Calculated properties

compound  symmetry  functional  remark  total magnetic moment [μB/formula unit]
ScPd5Se  P4/mmm  r²SCAN  -  0.00
Tl$_3$SbS$_3$  R3m  HSE06  -  0.00
Tl$_2$Cu$_{13}$Gd$_2$Ca  R-3m  PBE+U  another spin order may be lower  14.90
cubic perovskite NiKF$_3$  Pm-3m  GGA-PBEsol  not the ground state  2.0
rhombohedral NaAsF$_6$  R-3  r²SCAN  -  0.00
hexagonal Li2O2  P63/mmc  r²SCAN  -  0.00
UCa$_2$O$_5$  P2$_1$/c  r²SCAN  -  0.00
Ni$_2$Fe$_3$N  P4$_1$32  r2SCAN+rVV10  -  9.4
perovskite ZnKF$_3$  -  r²SCAN  -  0.00
Cu$_3$Pt$_2$CoFe$_2$  Pmm2  GGA-PBEsol  another spin order may be lower  8.58
In$_8$AuCuMn$_2$  P422  GGA-PBEsol  -  0.22
Cu$_2$AsO$_5$  Cmcm  r²SCAN  -  0.00
Au$_3$KTe$_2$  C2/m  r²SCAN  -  0.00
VSb2Se7  P-1  r2SCAN+rVV10  the magnetic order is undecided  2.0
SnInNb  Cmce  r²SCAN  -  0.00
FeCuSe$_2$  P-42m  GGA-PBEsol  not the ground state  2.57